At the TASK level, rhombohedral MgGeN2 (space group #166) shows a direction-averaged hole mass m_h (harmonic mean) of 0.632 mₑ.

According to PBE, tetragonal GaAl2Sb3 (space group #119) (uniaxial strain ε = +1% along [001]) has a direction-averaged hole mass m_h (harmonic mean) of 0.126 mₑ, an E_strain of 0.533 meV per atom and a tension-positive uniaxial stress of 0.564 GPa.

According to LDA, rhombohedral ScY2GaN4 (space group #166) has a direction-averaged hole mass m_h (harmonic mean) of 0.573 mₑ.

At the PBEsol level, rock salt SrTe (space group #225) (at p = 1 GPa) shows a direction-averaged hole mass m_h (harmonic mean) of 0.323 mₑ, a polycrystalline shear modulus in the Voigt-Reuss-Hill approximation of 23.20 GPa, a VRH-averaged elastic modulus E of 58.37 GPa, a C11 of 98.46 GPa and a C12 of 11.12 GPa.

According to MS2, rhombohedral CdZnSSe (space group #160) has a direction-averaged hole mass m_h (harmonic mean) of 0.298 mₑ.

At the WC level, tetragonal Tl2CdCl4 (space group #139) (in the Cs2CdCl4 lattice) (remark: doubtful) shows a direction-averaged hole mass m_h (harmonic mean) of 1.447 mₑ.

At the PBEsol level, t-ZrO2 (remark: doubtful) shows a direction-averaged hole mass m_h (harmonic mean) of 1.579 mₑ.

According to PBEsol, tetragonal GaBP2 (space group #115) (remark: doubtful: the gap is so narrow that the bands may be inverted) has a direction-averaged hole mass m_h (harmonic mean) of 0.238 mₑ.

At the PBE level, monoclinic LiCrS2 (space group #12) shows a direction-averaged hole mass m_h (harmonic mean) of 1.645 mₑ and a largest single-site spin moment (m_max) of 2.625 μ_B. When LiCrS2 (P-3m1) is measured, the ordered moment is 2.26 μB (for Cr, powder neutron diffraction).

At the PBEsol level, smithsonite (ZnCO3) shows a direction-averaged hole mass m_h (harmonic mean) of 1.658 mₑ, a polycrystalline shear modulus in the Voigt-Reuss-Hill approximation of 55.25 GPa, a VRH-averaged elastic modulus E of 145.3 GPa, a C11 of 257.9 GPa and a C12 of 116.6 GPa.

According to PBEsol, Cs3ZnCl5 (space group I4/mcm) (+0.5% uniaxial strain along [100]) (remark: doubtful) has a direction-averaged hole mass m_h (harmonic mean) of 2.140 mₑ.

At the r2SCAN level, zinc blende BAs (-3% isotropic strain within the (001) plane) shows a direction-averaged hole mass m_h (harmonic mean) of 0.213 mₑ, an E_strain of 27.78 meV per atom and an average in-plane stress (tensile positive) of -11.07 GPa.